When K2IrH6 (Fm-3m) is calculated with r²SCAN, the volume of the conventional unit cell is 548.3 Å³ and the number of atoms in the cell is 36.
We ran HSE on Sc2ZnC (P63/mmc) and found that its volume of the conventional unit cell (Z = 2) is 140.8 Å³.
When MgAl2As2 (R-3m) is calculated with PET-MAD-S 1.6 (machine-learned potential), the volume of the conventional unit cell (hexagonal axes) is 322.6 Å³ and the number of atoms in the cell is 15.
We ran MACE-MPA-0+D3(BJ) (machine-learned potential) on MgMnTe2 (P-4m2) and found that its volume of the conventional unit cell is 128.9 Å³ and its number of atoms in the cell is 4.
We ran GGA-PBEsol on BaSrHf2O6 (Fm-3m) and found that its volume of the conventional unit cell is 562.0 Å³ and its number of formula units Z is 4.
We ran r²SCAN on Sr2AlSbO5 (Pna21) and found that its volume of the conventional unit cell is 559.8 Å³, its number of formula units Z is 4 and its volume per atom is 15.55 Å³.
When VWRhPt (Pmmm) is calculated with r²SCAN, the volume of the conventional unit cell is 57.17 Å³ and the number of atoms in the cell is 4.
We ran GGA-PBEsol on Hf3TaTi4 (P4/mmm) and found that its volume of the conventional unit cell is 148.5 Å³ and its number of formula units Z is 1.
We ran r2SCAN+D3(BJ) on Sr3Cu2AgZn3 (P-62c) and found that its volume of the conventional unit cell is 404.7 Å³ and its number of formula units Z is 2.
We ran HSE on Ba2MgTe3 (Pnma) and found that its volume of the conventional unit cell is 903.4 Å³ and its number of formula units Z is 4.
We ran HSE on vacancy-ordered double perovskite Rb2PbCl6 (Fm-3m) and found that its volume of the conventional unit cell (Z = 4) is 1142 Å³.
We ran rev-vdW-DF2 on WMoTe4 (P-6m2) and found that its volume of the conventional unit cell is 152.5 Å³, its number of formula units Z is 1 and its volume per atom is 25.41 Å³.